[DFT (r2SCAN)] ScCu4Sn (F-43m, No. 216), H in an interstitial position (H(i)): Eb of one added H atom = -0.36 eV, excess volume of the cell with one added H atom over the pristine cell = 5.6 Å3, total magnetic moment of the cell with one extra H atom relative to the pristine cell = 0.00 μ_B
[DFT (r2SCAN)] Pt3AgSn4 (P-3m1, No. 164), H in an interstitial position (H(i)): Eb of one added H atom = -0.46 eV, excess volume of the cell with one added H atom over the pristine cell = 4.2 Å3, total magnetic moment of the cell with one extra H atom relative to the pristine cell = 0.00 μ_B
[r2SCAN+rVV10] MgSc6In7Te14 (R-3), interstitial H: Eb of one added H atom = -1.09 eV, excess volume of the cell with one added H atom over the pristine cell = 17.4 Å3, total magnetic moment of the cell with one extra H atom relative to the pristine cell = 0.00 μ_B